Q: What does r2SCAN+rVV10 give for ordered Hf0.2Ti0.8Te2 [#164]?
A: The minimum titanium–tellurium bond distance d_min is 2.77 Å and the minimum hafnium–tellurium bond distance d_min is 2.86 Å.

Task: estimate the r2SCAN meta-GGA result for Ba2GeSi3O10 [P21].
Answer: dimensionless Fröhlich coupling strength for electrons 3.29, electron polaron binding energy E_p 158 meV, electron-polaron mass m_pol 1.0 mₑ and average longitudinal optical (LO) phonon energy 46 meV

Q: What does r2SCAN+U give for beta-RbMnCl3·2H2O?
A: The electron effective mass at 16° from the a axis is 0.42 mₑ, the m_e* (19° from [1−11]) is 0.47 mₑ and the effective mass of electrons (24° from the normal to the a–c plane) is 0.50 mₑ.

Task: estimate the r2SCAN+rVV10 result for MnGa2Se4 [P-42m].
Answer: m_n* parallel to the (001) plane 0.20 mₑ and electron effective mass along c 0.26 mₑ

Task: estimate the r2SCAN+rVV10 result for C2H9NO6P2 [P-1].
Answer: E_form -1.07 eV per atom

Q: What does DFT-LDA give for MgNbGa2 [#123]?
A: The minimum optical phonon frequency ω_min at the Γ point (imaginary modes negative) is 145.9 cm⁻¹.

Q: What does r2SCAN+rVV10 give for the (102) surface plane of RbSn2Br5 [#140] (top layer Sn, then Br)?
A: The outward relaxation of surface Sn atoms relative to the slab center is -0.56 Å.

Q: What does HSE06 hybrid DFT give for ordered Ga2Se0.5S1.5Te [#8]?
A: The computed VBM–CBM gap is 2.93 eV.

Q: What does r2SCAN meta-GGA give for Mg8Sn4Bi [#221]?
A: The imaginary part of the dielectric constant due to interband transitions at 3 eV is 21 and the imaginary part of the dielectric constant due to interband transitions at 5 eV is 3.4.

Q: What does r2SCAN+rVV10 give for CsUSe3 [#221]?
A: The energy above hull (E_hull) is 0.0 meV per atom, the cohesive energy is 4.46 eV per atom, the ρ_calc is 6.22 g/cc and the SOC-corrected formation energy is -1.494 eV per atom.

Q: What does HSE06 hybrid DFT give for Ac2MgHfTe6 [P21/c]?
A: The computed VBM–CBM gap is 0.47 eV.

Q: What does r2SCAN+rVV10 give for In2Se2S [P61]?
A: The ρ_calc is 5.04 g/cc, the formation energy ΔE_cp relative to the most competing phases is 13 meV per atom and the cohesive energy is 3.43 eV per atom.

Q: What does r2SCAN meta-GGA give for Y3PdZn3Ge2 [#189]?
A: The bulk modulus B_0 is 90 GPa.

Task: estimate the r2SCAN+rVV10 result for a-Ge15S40Te29Se16 (remark: a learned potential made the glass; this method failed its lab check; its conductivities tend to be low).
Answer: κ_AF(300 K) 0.139 W/m·K and α(300 K) 0.110 mm²/s

Task: estimate the r2SCAN meta-GGA result for CaFe3Ge2 [#194].
Answer: imaginary part of the dielectric constant due to interband transitions at 0.5 eV 62, imaginary part of the dielectric constant due to interband transitions at 0.75 eV 29, imaginary part of the dielectric constant due to interband transitions at 1 eV 23, imaginary part of the dielectric constant due to interband transitions at 1.25 eV 18, imaginary part of the dielectric constant due to interband transitions at 1.5 eV 17 and imaginary part of the dielectric constant due to interband transitions at 2 eV 15

Q: What does r2SCAN+U+rVV10 give for Tl2HgMnCl6 [#12]?
A: The largest sphere-integrated spin magnetic moment is 4.44 Bohr magnetons.

Q: What does r2SCAN with HSE06 band edges give for a lead self-interstitial in antiferroelectric lead zirconium oxide (growth conditions most conducive to defect formation)?
A: The formation energy in the +4 charge state with the Fermi level at the valence band maximum is -2.78 eV, the formation energy in the +3 charge state with the Fermi level at the valence band maximum is -0.96 eV, the formation energy in the +1 charge state with the Fermi level at the valence band maximum is 3.21 eV, the formation energy in the -1 charge state with the Fermi level at the valence band maximum is 9.00 eV and the formation energy in the -2 charge state with the Fermi level at the valence band maximum is 12.03 eV.

Task: estimate the r2SCAN meta-GGA result for a neutral vacant lanthanum site in rhombohedral perovskite LaCuO3 (La-rich regime).
Answer: defect formation energy without geometry optimisation 14.21 eV

Task: estimate the HSE06 + SOC result for free holes in calcite (calcium carbonate).
Answer: Seebeck coefficient at 900 K and a carrier concentration of 1e+18 cm⁻³ 861 μV/K, Seebeck coefficient at 900 K and a carrier concentration of 1e+19 cm⁻³ 663 μV/K, Seebeck coefficient at 900 K and a carrier concentration of 1e+20 cm⁻³ 464 μV/K and Seebeck coefficient at 900 K and a carrier concentration of 1e+21 cm⁻³ 266 μV/K

Task: estimate the r2SCAN meta-GGA result for tin-vacancy-assisted migration of tin-site niobium in rutile stannic oxide [#136] (triply negative).
Answer: E_mig along [0 0 1] 3.73 eV, highest solute-jump saddle-point energy E_sp 3.09 eV and upper limit of the migration energy for three-dimensional diffusion 4.69 eV

Q: What does rev-vdW-DF2 give for a gallium dopant on a tin site in SnPtS2Te2 [#156] (with 11.1% gallium)?
A: The DOS within ~0.4 eV of E_F is 0.262 states/eV per atom.

Task: estimate the HSE06 + SOC result for holes in HfZr2Pd4As4 [Pm].
Answer: maximum power factor divided by relaxation time at 300 K 2.6 ×10¹⁰ W/(m K² s), maximum power factor divided by relaxation time at 600 K 4.3 ×10¹⁰ W/(m K² s) and maximum power factor divided by relaxation time at 900 K 4.9 ×10¹⁰ W/(m K² s)

Q: What does r2SCAN meta-GGA give for YRhCuSi2 [#119]?
A: The Y 4d contribution to N(E_F) in states per eV per Y atom is 0.77, the Rh 4d contribution to N(E_F) in states per eV per Rh atom is 0.94, the Cu 3d contribution to N(E_F) in states per eV per Cu atom is 0.21 and the Si 3p contribution to N(E_F) in states per eV per Si atom is 0.38.

Task: estimate the HSE06 + SOC result for free holes in ZnVAsO6 [#163].
Answer: Seebeck coefficient at 600 K and a carrier concentration of 1e+18 cm⁻³ 790 μV/K, Seebeck coefficient at 600 K and a carrier concentration of 1e+19 cm⁻³ 592 μV/K, Seebeck coefficient at 600 K and a carrier concentration of 1e+20 cm⁻³ 393 μV/K and Seebeck coefficient at 600 K and a carrier concentration of 1e+21 cm⁻³ 196 μV/K

Task: estimate the r2SCAN+rVV10 shifted to the HSE06 gap result for Fr3Hg2Cl2F5 [#139].
Answer: ordinary refractive index at 589 nm 1.76 and refractive index n in the crystallographic c direction at λ = 589 nm 1.84

Q: What does r2SCAN meta-GGA give for a Cr3Si contact to Ge(111)?
A: The interface energy is 1.87 J/m2.

Task: estimate the SevenNet-l3i5 (machine-learned potential) result for Hf4Ga2GeC [#164] (remark: without LO-TO splitting).
Answer: ω_max(Γ) 470 cm⁻¹

Q: What does r2SCAN+rVV10 give for Tl2HgTe2 [#55]?
A: The shear modulus is 5 GPa and the E is 14 GPa.

Task: estimate the HSE06 hybrid DFT result for Cu2FeIrO4 [#164].
Answer: computed VBM–CBM gap 1.57 eV

Q: What does r2SCAN meta-GGA give for BeMoN2 [P63mc]?
A: The shear modulus is 186 GPa and the E is 460 GPa.

Task: estimate the r2SCAN+U result for Ac2MgVO6 [#148].
Answer: μ_V 0.80 Bohr magnetons

Task: estimate the r2SCAN+rVV10 result for VTeS [#12].
Answer: density of states at the Fermi level with spin-orbit coupling 0.40 per eV per atom